Calculated properties

## tetragonal Cd2TeSe (I-42d, #122)
r2SCAN+rVV10 results
gravimetric heat capacity at constant volume (298 K): 0.224 J/(g K)

## monoclinic TaCuO3 (C2/m, #12)
DFT-r2SCAN results
gravimetric heat capacity at constant volume (298 K): 0.330 J/(g K)

## ABW-type AlRbSiO4
DFT-r2SCAN results
gravimetric heat capacity at constant volume (298 K): 0.578 J/(g K)

## monoclinic Ca5SeS4 (C2/m, #12)
DFT-r2SCAN results
gravimetric heat capacity at constant volume (298 K): 0.568 J/(g K)

## Ba2NCl (R-3m)
r2SCAN+rVV10 results
gravimetric heat capacity at constant volume (298 K): 0.294 J/(g K)

## monoclinic UCl3·6H2O (P2/c, #13)
r2SCAN+rVV10 results
gravimetric heat capacity at constant volume (298 K): 0.699 J/(g K)

## rhombohedral PtCa4O6 (R-3c, #167)
DFT-r2SCAN results
gravimetric heat capacity at constant volume (298 K): 0.492 J/(g K)

## tetragonal CdAg2GeS4 (I-42m, #121)
DFT-r2SCAN results
gravimetric heat capacity at constant volume (298 K): 0.347 J/(g K)

## triclinic CrAl2S4 (P-1, #2)
DFT-r2SCAN results
gravimetric heat capacity at constant volume (298 K): 0.650 J/(g K)

## orthorhombic gadolinium disilicate (Pnma, #62)
DFT-r2SCAN results
gravimetric heat capacity at constant volume (298 K): 0.394 J/(g K)

## Zn2TeO5 (C2/c)
DFT-r2SCAN results
gravimetric heat capacity at constant volume (298 K): 0.448 J/(g K)

## triclinic GaCuBrCl3 (P1, #1)
r2SCAN+rVV10 results
gravimetric heat capacity at constant volume (298 K): 0.438 J/(g K)

## Na3TiCl6 (P21/c)
r2SCAN+U results
gravimetric heat capacity at constant volume (298 K): 0.716 J/(g K)

## orthorhombic AlInS3 (Cmc2_1, #36)
r2SCAN+rVV10 results
gravimetric heat capacity at constant volume (298 K): 0.465 J/(g K)

## trigonal Bi2Sr2Se5 (P-3m1, #164)
r2SCAN+rVV10 results
gravimetric heat capacity at constant volume (298 K): 0.221 J/(g K)

## tetragonal Ga4MnMgSe8 (P-4, #81)
r2SCAN+rVV10 results
gravimetric heat capacity at constant volume (298 K): 0.331 J/(g K)